DFT results

Ca2LuSbO6 (C2/m)
functional: MACE-MPA-0 (machine-learned potential)
cell volume (20 atoms): 264.7 Å³

In₄Sb₃AsSn₄S₄ (R3m, No. 160)
functional: DFT-PBEsol
cell volume (hexagonal axes): 1388 Å³
number of atoms in the cell: 48

NaCaScCl₆ (P3̄1c, No. 163)
functional: r2SCAN+rVV10
cell volume (Z = 2): 460.1 Å³
volume per atom: 25.56 Å³

TaPd (P4/nmm, No. 129)
functional: EAM (force field)
remark: doubtful: it relaxed to a cell whose proportions differ from the given one's by over 8%
cell volume (4 atoms): 68.58 Å³

fluorite-type ScH2 (Fm-3m)
functional: MS2
cell volume: 108.1 Å³
number of atoms in the cell: 12

TiNi₂Rh (P4/mmm, No. 123)
functional: DFT-r2SCAN
cell volume: 49.32 Å³
number of atoms in the cell: 4

K₄MgP₂ (R3̄m, No. 166)
functional: DFT-r2SCAN
cell volume (hexagonal axes): 765.9 Å³
number of atoms in the cell: 21

InAlPAs (Pm, No. 6)
functional: PET-OMAD-S+D3(BJ) (machine-learned potential)
cell volume: 280.3 Å³
number of formula units Z: 3
volume per atom: 23.36 Å³

Sr2TeBr2 (C2/m)
functional: HSE06+D3(BJ)
cell volume (Z = 2): 351.4 Å³
volume per atom: 35.14 Å³

PuCuHg (P63/mmc)
functional: DFT-r2SCAN
cell volume (6 atoms): 121.4 Å³
volume per atom: 20.23 Å³

Rh3Ga (Imm2)
functional: DFT-r2SCAN
cell volume (Z = 2): 110.1 Å³

In₂As₂STe₅ (R3m, No. 160)
functional: BEEF-vdW
cell volume (hexagonal axes): 907.2 Å³
number of formula units Z: 3

rhombohedral Al₄C₃
functional: DFT-PBEsol
cell volume (hexagonal axes): 243.8 Å³
number of formula units Z: 3

alpha-Ti (P63/mmc)
functional: AM05
cell volume (2 atoms): 33.70 Å³

HfMnIrGe (F-43m)
functional: DFT-HSE06
cell volume (16 atoms): 234.1 Å³
volume per atom: 14.63 Å³

BaV3O8 (P21/m)
functional: SevenNet-0 (machine-learned potential)
cell volume: 342.4 Å³
number of formula units Z: 2

BaLu2ThO6 (Pmn21)
functional: DFT-HSE06
cell volume (Z = 2): 302.4 Å³

Ca₂CuZn₂Sb₃ (P3̄m1, No. 164)
functional: DFT-HSE06
cell volume (16 atoms): 399.5 Å³
volume per atom: 24.97 Å³

Ba2CuSn3 (Fmmm)
functional: DFT-r2SCAN
cell volume (Z = 8): 1574 Å³

NbWAsP₃ (Cm, No. 8)
functional: DFT-PBEsol
cell volume: 186.3 Å³
number of atoms in the cell: 12
volume per atom: 15.53 Å³

Ce3Pr2TbN6 (C2/m)
functional: DFT-r2SCAN
cell volume: 395.3 Å³
number of atoms in the cell: 24

Tl₆Sb₅Bi (P4̄m2, No. 115)
functional: DFT-r2SCAN
cell volume (12 atoms): 457.7 Å³
volume per atom: 38.14 Å³

ScGe (P21/m)
functional: DFT (LDA)
cell volume (4 atoms): 71.97 Å³

MgRhPdZn (F-43m)
functional: r2SCAN-L
cell volume (Z = 4): 231.3 Å³